Crystal; Space group; Method; p-type Seebeck coefficient magnitude predicted by that model for 10¹⁸ carriers/cm³ [uV/K]; HSE06 valence-band density-of-states mass [m₀]; Weighted hole mobility μ(m*_DOS/me)^(3/2) [cm2/V·s]; Basal-plane hole mobility (tetragonal, trigonal or hexagonal crystal) [cm2/V·s]
MoSe2; R3m; PBEsol, with HSE06's band energies; 420; 0.78; 160; 290